Simulation summary

crystal, symmetry, functional, remark, net moment per formula unit [μB]
RbBr·H2O, #51, r2SCAN+D3, -, 0.00
Zn3SeS2, #156, r2SCAN meta-GGA, -, 0.00
FrAcSiS4, #19, HSEsol, -, 0.00
La9Mn2I8 (lanthanum manganese iodide), #164, GGA-PBE, -, 0.00
Hf6CoZn5, Immm, r2SCAN meta-GGA, -, 0.00
CsAc2CuTeSe3, #63, r2SCAN+rVV10, -, 0.00
La3TaBi2As3 (lanthanum tantalum bismuth arsenide), #193, r2SCAN meta-GGA, -, 0.00
CoSbO3, Pca21, r2SCAN+U+rVV10, -, 0.00
CsGdZnTe2Se, Cmcm, r2SCAN+rVV10, -, 0.00
Lu2CuNiO5, Pmc21, r2SCAN+U, -, 0.13
ScTiCu4Ga2, P4/mmm, r2SCAN meta-GGA, another spin order may be lower, 1.01
La5Mg, C2/m, r2SCAN meta-GGA, -, 0.00